Formula; Space group; Functional; Result
Hf2N; P-3m1; PET-OMat-S (machine-learned potential); "unit-cell volume 46.68 Å³; number of atoms in the cell 3"
KLaTi2O6; Fm-3m; PET-MAD-S 1.6 (machine-learned potential); "cell volume V 472.9 Å³; number of atoms in the cell 40"
TaVCrC; P-3m1; PET-OMat-S (machine-learned potential); "unit cell volume 101.4 Å³; number of formula units Z 2"
ordered Ba0.5Ca0.5N6; Pm; HSEsol+SOC; "unit cell volume 199.1 Å³; number of atoms in the cell 14"
YCo2Si2; I4/mmm; DFT-LDA; cell volume V (10 atoms) 139.0 Å³
ordered In0.8Al0.2As; Cm; SG4; "conventional cell volume 538.2 Å³; number of atoms in the cell 20; volume per atom 26.91 Å³"
In2ScAlN4; Cm; WC; "cell volume V 223.8 Å³; number of formula units Z 2; volume per atom 13.99 Å³"
SrPd7BrF15; R3; r2SCAN0; "unit cell volume (hexagonal axes, Z = 3) 982.1 Å³; volume per atom 13.64 Å³"
Pb2Cd2SeTe3; Pmmm; DFT (PBEsol); "unit cell volume 232.2 Å³; number of formula units Z 1"
Cd2MnZnS4; Cm; DFT (PBEsol); "unit cell volume 359.7 Å³; number of atoms in the cell 16"
SbAsO4; P21/m; r2SCAN meta-GGA; unit cell volume (Z = 2) 183.2 Å³
NiBO3; Cmcm; r2SCAN+U; "unit cell volume 190.2 Å³; number of atoms in the cell 20"
HgMgTe2; R3m; PET-OMat-S+D3(BJ) (machine-learned potential); "volume of the unit cell (hexagonal axes) 408.2 Å³; number of formula units Z 3"
Sr3Hf2O7; Ccce; r2SCAN meta-GGA; "unit cell volume (48 atoms) 698.4 Å³; volume per atom 14.55 Å³"
Pb2MgSe2Te; Immm; SevenNet-0 (machine-learned potential); "cell volume V 340.3 Å³; number of formula units Z 2"
ordered PbHf0.5Ti0.5O3; P4/mmm; DFT (PBEsol); "unit-cell volume (10 atoms) 130.0 Å³; volume per atom 13.00 Å³"